DFT results

| Crystal | Space group | Case | Method | Remark | Result |
|---|---|---|---|---|---|
| Zn<sub>2</sub>FeSc<sub>3</sub> | P4/mmm, No. 123 | - | r²SCAN | - | interband ε2 (0.5 eV) 58; interband ε2 (0.75 eV) 22; interband ε2 (1 eV) 14; interband ε2 (1.25 eV) 17; interband ε2 (1.5 eV) 11; interband ε2 (2 eV) 11 |
| Al<sub>2</sub>GaN<sub>3</sub> | Cc, No. 9 | N antisite on the Al site, Wyckoff position 4a (0.5, 0.08, 0.5) | r²SCAN with HSE06 band edges | further charges may be stable | zero phonon line (hole capture at charge -1) 2.45 eV; relaxation energy (hole capture at charge -1) 0.36 eV; emission peak if radiative (hole capture at charge -1) 2.09 eV; emission width at 300 K (hole capture at charge -1) 0.49 eV |
| GaCdBO<sub>4</sub> | I-4, No. 82 | - | r²SCAN | - | energy above hull 9 meV/atom; cohesive energy 5.12 eV/atom; density 5.20 g/cm³ |
| AgPt<sub>4</sub> | I4/mmm, No. 139 | - | r²SCAN | - | colour CIELAB (L*) 88; colour CIELAB (a*) -2; colour CIELAB (b*) 6; colour CIELAB (C*) 6 |
| magnesiochromite (magnesium chromite) | - | - | HSE06 | - | free path beyond which half of the heat is carried at 300 K by the Boltzmann equation in HSE06 261.3 nm; share of the heat-carrying phonons' scattering that is by four-phonon collisions at 300 K by the Boltzmann equation in HSE06 3.0 % |
| Hg3TiO2F6 | R-3m | - | r²SCAN+rVV10 | - | field gradient Vzz (Ti) -0.62 ×10²¹ V/m²; field gradient's asymmetry (Ti) 0.00; quadrupole coupling size (Ti) 3.68 MHz; highest NQR line (Ti) 0.789 MHz; field gradient Vzz (O) -17.3 ×10²¹ V/m²; field gradient's asymmetry (O) 0.00 |
| tetragonal PbTiO3 | P4mm | Ti vacancy | HSE06 | - | zero phonon line (electron capture at charge 0) 2.63 eV; relaxation energy (electron capture at charge 0) 1.86 eV; mean phonon energy (electron capture at charge 0) 98 meV; classical barrier to nonradiative capture (electron capture at charge 0) 0.08 eV |
| Fm-3m Au(110) on Cmc21 BaMgF4(010) | - | - | r²SCAN+rVV10 with HSE06 band edges | this method failed a lab check: a barrier's change between two metals on one substrate | electron barrier 3.69 eV; hole barrier 5.77 eV |
| Ga<sub>7</sub>Ni<sub>2</sub>Sc<sub>3</sub> | Cmmm, No. 65 | - | r²SCAN | - | interband ε2 (0.5 eV) 46; interband ε2 (0.75 eV) 46; interband ε2 (1 eV) 33; interband ε2 (1.25 eV) 36; interband ε2 (1.5 eV) 29; interband ε2 (2 eV) 16 |
| Ni2Pt6Ge | C2/m | - | r²SCAN | - | resistivity times mean free path along worst axis 15.3 ×10⁻¹⁶ Ω m²; spin polarisation of current 22 % |
| (11-22) Ti<sub>2</sub>Hf<sub>3</sub>Ge<sub>3</sub> surface | P6<sub>3</sub>/mcm, No. 193 | - | r²SCAN | - | surface energy 2.05 J/m2 |
| Ba3Mg2Cu2Sb4 | P-3m1 | at 300 K | r²SCAN+rVV10 | - | median free path (heat carriers) 22 nm; median speed (heat carriers) 1.9 km/s; median lifetime (heat carriers) 12 ps |
| In<sub>2</sub>AgY<sub>2</sub> | Amm2, No. 38 | - | r²SCAN | metallic, and in good metals electrons carry most of the heat | bulk over shear modulus 1.96; longitudinal sound speed 4.01 km/s; transverse sound speed 2.21 km/s; mean sound speed 2.46 km/s; Debye temperature 252 K; minimum lattice thermal conductivity 0.55 W/(m K) |
| Au<sub>2</sub>ScBaSb<sub>2</sub> | P-3m1, No. 164 | - | r²SCAN+rVV10 | - | states at the Fermi level 0.55 per eV per atom |
| LiHg2TlTe4 | I-42m | - | SevenNet-0+D3(BJ) (machine-learned potential) | - | formation energy -0.25 eV/atom |
| Al<sub>8</sub>Au<sub>4</sub>LaSi | I4/mmm, No. 139 | - | r²SCAN | - | permittivity at 633 nm (ε1) 3.2; permittivity at 633 nm (ε2) 13 |